DFT results

Formula, Space group, Method, Result
cesium potassium lutetium fluoride (Cs₂KLuF₆), "I4/m, no. 87", r2SCAN, energy above the ground-state hull 0.0 meV atom⁻¹; atomization energy per atom 4.77 eV/atom; ρ 4.80 g/cc
Pu(SeO₃)₂, "P2₁/c, no. 14", r2SCAN, magnitude of the Pu spin magnetic moment with spin-orbit coupling 3.40 μ_B; total spin moment (SOC included) 3.85 μB per formula unit